Calculated properties

PET-MAD-S 1.6 (machine-learned potential) gives LaTlS2 (space group R-3m) a stiffness matrix element C44 of 20.00 GPa, a Hill-averaged Poisson ratio of 0.302, a longitudinal sound velocity v_l (polycrystalline) of 3.373 km/s, a v_t (polycrystal) of 1.797 km/s and a Debye temperature from elastic constants of 193.8 K.

MACE-MPA-0 (machine-learned potential) gives trigonal Ir-Co compound IrCo2 (space group P-3m1, no. 164) a stiffness matrix element C44 of 114.2 GPa, a Hill-averaged Poisson ratio of 0.274, a longitudinal sound velocity v_l (polycrystalline) of 5.652 km/s, a v_t (polycrystal) of 3.152 km/s and a Debye temperature from elastic constants of 450.8 K.

MACE-MPA-0 (machine-learned potential) predicts that tetragonal Pb3SnTi2O9 (lead tin titanium oxide) (space group P4mm, no. 99) has a stiffness matrix element C44 of 24.03 GPa, a Hill-averaged Poisson ratio of 0.292, a longitudinal sound velocity v_l (polycrystalline) of 3.924 km/s, a v_t (polycrystal) of 2.128 km/s and a Debye temperature from elastic constants of 288.9 K.

PET-OMat-S (machine-learned potential) predicts that tetragonal Mg-Hf-Zr compound Mg2Hf2Zr (space group I4/mmm, no. 139) has a stiffness matrix element C44 of 58.40 GPa, a Hill-averaged Poisson ratio of 0.281, a longitudinal sound velocity v_l (polycrystalline) of 3.904 km/s, a v_t (polycrystal) of 2.154 km/s and a Debye temperature from elastic constants of 253.1 K.

PET-OMat-S (machine-learned potential) predicts that tetragonal Ir-Cu-Zn compound Ir3CuZn4 (space group I4/mmm, no. 139) has a stiffness matrix element C44 of 99.44 GPa and a Hill-averaged Poisson ratio of 0.345.

MACE-MPA-0 (machine-learned potential) gives rhombohedral Nb-W-Co-Ni compound Nb4W2CoNi (space group R-3m, no. 166) a stiffness matrix element C44 of 60.57 GPa, a Hill-averaged Poisson ratio of 0.361, a longitudinal sound velocity v_l (polycrystalline) of 5.148 km/s, a v_t (polycrystal) of 2.399 km/s and a Debye temperature from elastic constants of 319.9 K.

SevenNet-l3i5 (machine-learned potential) gives tetragonal Ba-Pt-Al compound BaPt2Al2 (space group I4/mmm, no. 139) a stiffness matrix element C44 of 30.37 GPa, a Hill-averaged Poisson ratio of 0.330, a longitudinal sound velocity v_l (polycrystalline) of 3.147 km/s, a v_t (polycrystal) of 1.585 km/s and a Debye temperature from elastic constants of 188.8 K.

PET-OMat-S (machine-learned potential) gives ZrTi3C2Se2 (space group P3m1) a stiffness matrix element C44 of 125.5 GPa, a Hill-averaged Poisson ratio of 0.206, a longitudinal sound velocity v_l (polycrystalline) of 7.071 km/s, a v_t (polycrystal) of 4.301 km/s and a Debye temperature from elastic constants of 583.0 K.

HSE12s gives tetragonal CuIn3Sb2S2 (space group P-4m2, no. 115) a stiffness matrix element C44 of 29.87 GPa, a Hill-averaged Poisson ratio of 0.309, a longitudinal sound velocity v_l (polycrystalline) of 3.951 km/s, a v_t (polycrystal) of 2.078 km/s and a Debye temperature from elastic constants of 228.4 K.

hybrid DFT (HSE06) predicts that tetragonal Mg-Pt-Ir compound Mg2Pt9Ir (space group P4/mmm, no. 123) (remark: doubtful) has a stiffness matrix element C44 of 119.7 GPa, a largest local spin magnetic moment μ_spin of 1.188 μB, a Hill-averaged Poisson ratio of 0.322, a longitudinal sound velocity v_l (polycrystalline) of 4.264 km/s, a v_t (polycrystal) of 2.186 km/s and a Debye temperature from elastic constants of 295.2 K.

PET-OMat-S (machine-learned potential) gives Y2Mn3NiSi4 (space group P-4m2) a stiffness matrix element C44 of 92.13 GPa, a Hill-averaged Poisson ratio of 0.256, a longitudinal sound velocity v_l (polycrystalline) of 6.561 km/s, a v_t (polycrystal) of 3.758 km/s and a Debye temperature from elastic constants of 499.9 K.

MACE-MPA-0 (machine-learned potential) gives tetragonal Pt-Cd-Al compound Pt4Cd3Al (space group I4/mmm, no. 139) a stiffness matrix element C44 of 62.64 GPa, a Hill-averaged Poisson ratio of 0.350, a longitudinal sound velocity v_l (polycrystalline) of 3.902 km/s, a v_t (polycrystal) of 1.873 km/s and a Debye temperature from elastic constants of 244.9 K.

PET-OMat-S (machine-learned potential) gives hexagonal Hf-Zr-Co-In compound Hf3Zr3CoIn2 (space group P-62m, no. 189) a stiffness matrix element C44 of 57.35 GPa, an ω_max(Γ) of the simulation cell of 211.5 cm⁻¹, an energy of mixing ΔE_mix (reference states: Zr6CoIn2 and Hf6CoIn2, both in space group P-62m) of 18.28 meV atom⁻¹, a Hill-averaged Poisson ratio of 0.289, a longitudinal sound velocity v_l (polycrystalline) of 4.145 km/s and a v_t (polycrystal) of 2.256 km/s.

SevenNet-0 (machine-learned potential) predicts that tetragonal Co-Ni-Ag-Al compound CoNi2AgAl4 (space group P4/mmm, no. 123) has a stiffness matrix element C44 of 54.32 GPa, a Hill-averaged Poisson ratio of 0.376, a longitudinal sound velocity v_l (polycrystalline) of 5.565 km/s, a v_t (polycrystal) of 2.485 km/s and a Debye temperature from elastic constants of 355.0 K.

N12 gives rhombohedral Ca-Zn-Pb compound Ca4ZnPb2 (space group R-3m, no. 166) a stiffness matrix element C44 of 18.40 GPa, a Hill-averaged Poisson ratio of 0.235, a longitudinal sound velocity v_l (polycrystalline) of 3.410 km/s, a v_t (polycrystal) of 2.007 km/s and a Debye temperature from elastic constants of 211.2 K.

PET-MAD-S 1.6 (machine-learned potential) gives Sc4InB2S (space group P-6m2) a stiffness matrix element C44 of 32.55 GPa, a Hill-averaged Poisson ratio of 0.320, a longitudinal sound velocity v_l (polycrystalline) of 5.313 km/s, a v_t (polycrystal) of 2.736 km/s and a Debye temperature from elastic constants of 345.0 K.

SevenNet-l3i5 (machine-learned potential) predicts that tetragonal Zr-Pt-Cu compound ZrPtCu2 (space group P4/mmm, no. 123) has a stiffness matrix element C44 of 40.97 GPa, a Hill-averaged Poisson ratio of 0.365, a longitudinal sound velocity v_l (polycrystalline) of 3.945 km/s, a v_t (polycrystal) of 1.819 km/s and a Debye temperature from elastic constants of 244.8 K.

PET-OMAD-S (machine-learned potential) predicts that tetragonal ScTiCu4GeAl (space group P4/mmm, no. 123) has a stiffness matrix element C44 of 62.11 GPa, a Hill-averaged Poisson ratio of 0.367, a longitudinal sound velocity v_l (polycrystalline) of 4.931 km/s, a v_t (polycrystal) of 2.257 km/s and a Debye temperature from elastic constants of 316.1 K.

hybrid DFT (HSE06) gives cubic Zn-Au compound ZnAu3 (space group Pm-3m, no. 221) a stiffness matrix element C44 of 36.13 GPa, a Hill-averaged Poisson ratio of 0.417, a longitudinal sound velocity v_l (polycrystalline) of 3.237 km/s, a v_t (polycrystal) of 1.222 km/s and a Debye temperature from elastic constants of 161.2 K.

PET-MAD-S 1.6 (machine-learned potential) gives hexagonal LiSr2CuAs2 (lithium strontium copper arsenide) (space group P-6m2, no. 187) a stiffness matrix element C44 of 36.95 GPa, a Hill-averaged Poisson ratio of 0.185, a longitudinal sound velocity v_l (polycrystalline) of 4.659 km/s, a v_t (polycrystal) of 2.896 km/s and a Debye temperature from elastic constants of 334.6 K.

DFT (PBEsol) gives trigonal Ni-Au-Bi compound NiAuBi2 (space group P-3m1, no. 164) (remark: doubtful: differences from other cells or methods may come from unequal k-meshes, smearings or other settings) a stiffness matrix element C44 of 34.05 GPa.

PET-MAD-S 1.6 (machine-learned potential) predicts that tetragonal Ag-Au-Cd compound AgAu5Cd2 (space group I4/mmm, no. 139) has a stiffness matrix element C44 of 27.07 GPa, a Hill-averaged Poisson ratio of 0.414, a longitudinal sound velocity v_l (polycrystalline) of 2.939 km/s, a v_t (polycrystal) of 1.124 km/s and a Debye temperature from elastic constants of 144.4 K.

PET-OMat-S (machine-learned potential) predicts that trigonal Co-Pt-Cu compound CoPt4Cu3 (space group P3m1, no. 156) has a stiffness matrix element C44 of 49.36 GPa, a Hill-averaged Poisson ratio of 0.331, a longitudinal sound velocity v_l (polycrystalline) of 4.342 km/s, a v_t (polycrystal) of 2.180 km/s and a Debye temperature from elastic constants of 303.0 K.

PET-OMAD-S (machine-learned potential) gives CuAl4 (space group I4/mmm) a stiffness matrix element C44 of 31.22 GPa, a Hill-averaged Poisson ratio of 0.316, a longitudinal sound velocity v_l (polycrystalline) of 5.845 km/s, a v_t (polycrystal) of 3.032 km/s and a Debye temperature from elastic constants of 410.6 K.

DFT (PBEsol) gives cubic Mg-Ti-Ir compound MgTi2Ir (space group Fm-3m, no. 225) a stiffness matrix element C44 of 53.98 GPa, a directionally averaged bare plasma frequency of 2.969 eV, a ρ × λ (directional average) of 14.09 10⁻¹⁶ Ω m², a Hill-averaged Poisson ratio of 0.373, a longitudinal sound velocity v_l (polycrystalline) of 5.087 km/s and a v_t (polycrystal) of 2.289 km/s.

DFT (PBEsol) predicts that tetragonal Au2CuVTe4 (gold copper vanadium telluride) (space group P-42m, no. 111) has a stiffness matrix element C44 of 16.63 GPa, an ω_max(Γ) of the simulation cell of 261.3 cm⁻¹, a Hill-averaged Poisson ratio of 0.278, a longitudinal sound velocity v_l (polycrystalline) of 2.619 km/s, a v_t (polycrystal) of 1.453 km/s and a Debye temperature from elastic constants of 159.7 K.

PET-MAD-S 1.6 (machine-learned potential) gives tetragonal Zn5SSe4 (space group I-4, no. 82) a stiffness matrix element C44 of 41.94 GPa, a Hill-averaged Poisson ratio of 0.290, a longitudinal sound velocity v_l (polycrystalline) of 4.536 km/s, a v_t (polycrystal) of 2.467 km/s and a Debye temperature from elastic constants of 292.1 K.

DFT (PBEsol) predicts that tetragonal LiSr2NSe (space group P4/mmm, no. 123) has a stiffness matrix element C44 of 30.95 GPa, a median optical excitation energy of 3.754 eV, a Hill-averaged Poisson ratio of 0.207, a longitudinal sound velocity v_l (polycrystalline) of 5.005 km/s, a v_t (polycrystal) of 3.044 km/s and a Debye temperature from elastic constants of 361.7 K.

MACE-MPA-0+D3(BJ) (machine-learned potential) gives rhombohedral Bi2S2Te (space group R-3m, no. 166) a stiffness matrix element C44 of 14.89 GPa and a Hill-averaged Poisson ratio of 0.258.

PET-MAD-S 1.6 (machine-learned potential) predicts that tetragonal La2Zn2AsSbO2 (space group P4mm, no. 99) has a stiffness matrix element C44 of 24.26 GPa, a Hill-averaged Poisson ratio of 0.303, a longitudinal sound velocity v_l (polycrystalline) of 3.990 km/s, a v_t (polycrystal) of 2.122 km/s and a Debye temperature from elastic constants of 259.2 K.

SevenNet-0 (machine-learned potential) gives trigonal Sc6Sn2O (scandium tin oxide) (space group P-3m1, no. 164) a stiffness matrix element C44 of 9.95 GPa, a Hill-averaged Poisson ratio of 0.436, a longitudinal sound velocity v_l (polycrystalline) of 4.662 km/s, a v_t (polycrystal) of 1.569 km/s and a Debye temperature from elastic constants of 196.0 K.

PET-MAD-S 1.6 (machine-learned potential) predicts that Ti6NbAlC4 (space group P-6m2) has a stiffness matrix element C44 of 39.80 GPa, a Hill-averaged Poisson ratio of 0.359, a longitudinal sound velocity v_l (polycrystalline) of 6.878 km/s, a v_t (polycrystal) of 3.225 km/s and a Debye temperature from elastic constants of 460.6 K.